Calculated properties

r2SCAN run on Ba2AuCu [Amm2] finished: unit cell volume (8 atoms) = 265.7 Å³
PBEsol run on ZrNbZn6 [P4/mmm, tetragonal] finished: unit cell volume (8 atoms) = 122.3 Å³, volume per atom = 15.29 Å³
SG4 run on MgPtAgIn [F-43m, cubic] finished: unit cell volume = 275.2 Å³, number of formula units Z = 4, volume per atom = 17.20 Å³
revPBE run on YGG (yttrium gallium garnet) finished: unit cell volume (160 atoms) = 1950 Å³
PBEsol run on LaBiAl2O6 [Fm-3m, cubic] finished: unit cell volume (40 atoms) = 426.2 Å³
vdW-DF2 run on Sr3Zn2O5 [Immm, orthorhombic] finished: unit cell volume = 313.5 Å³, number of formula units Z = 2
MACE-MPA-0 (machine-learned potential) run on dicalcium cuprate [Immm, orthorhombic] finished: unit cell volume = 154.9 Å³, number of atoms in the cell = 12, volume per atom = 12.90 Å³
HSE06 run on WCoPt [Imm2, orthorhombic] finished: unit cell volume = 80.94 Å³, number of atoms in the cell = 6
r2SCAN+rVV10 run on KY3S5 [Cmcm, orthorhombic] finished: unit cell volume = 896.0 Å³, number of atoms in the cell = 36
r2SCAN run on Nb2Al3C4 [P6_3/mmc, hexagonal] finished: unit cell volume (Z = 2) = 201.6 Å³, volume per atom = 11.20 Å³
r2SCAN run on Ru4Pt [P6_3/mmc, hexagonal] finished: unit cell volume = 138.7 Å³, number of atoms in the cell = 10, volume per atom = 13.87 Å³
r2SCAN run on VWGe2Si2 [Amm2, orthorhombic] finished: unit cell volume = 166.8 Å³, number of formula units Z = 2
PBEsol run on PrZn2N2 [P-3m1] finished: unit cell volume = 65.65 Å³, number of atoms in the cell = 5
PBE run on Se [I41/acd] finished: unit cell volume (16 atoms) = 814.4 Å³
PBE run on Ca3MgF8 [Pm-3m, cubic] finished: unit cell volume = 156.8 Å³, number of atoms in the cell = 12, volume per atom = 13.07 Å³
r2SCAN run on tribarium silicate [I4/mcm, tetragonal] finished: unit cell volume = 600.5 Å³, number of atoms in the cell = 36
r2SCAN+rVV10 run on NbGeB [Cmcm] finished: unit cell volume (Z = 4) = 149.8 Å³
r2SCANh run on MgHg7Zn24S32 [Cm] finished: unit cell volume = 2674 Å³, number of atoms in the cell = 128
r2SCAN run on ThTi2N4 [Cmmm, orthorhombic] finished: unit cell volume = 179.5 Å³, number of atoms in the cell = 14
PET-OMAD-S (machine-learned potential) run on TaTi3C2N2 [P3m1] finished: unit cell volume = 82.43 Å³, number of atoms in the cell = 8
PBEsol run on PbCdSnSe3 [P3m1, trigonal] finished: unit cell volume (6 atoms) = 153.7 Å³
r2SCAN+rVV10 run on tantalum diarsenide [C2/m, monoclinic] finished: unit cell volume (12 atoms) = 214.6 Å³
r2SCAN-L run on RbMgSbBr6 [P312] finished: unit cell volume (9 atoms) = 326.3 Å³
HSE06 run on TaMo3W2Al2 [I4mm, tetragonal] finished: unit cell volume (16 atoms) = 250.9 Å³, volume per atom = 15.68 Å³